{"compound": "Ti3CrNa4S8", "space_group": "R3m", "method": "DFT-r2SCAN", "Vzz at the Cr nucleus [×10²¹ V/m²]": -0.87, "chromium electric field gradient (EFG) asymmetry parameter": 0.00, "Cr quadrupolar coupling constant CQ (absolute value) [MHz]": 3.17, "position of the highest-frequency peak in the chromium NQR spectrum [MHz]": 1.58, "Vzz at the Ti nucleus [×10²¹ V/m²]": -3.45, "titanium electric field gradient (EFG) asymmetry parameter": 0.16}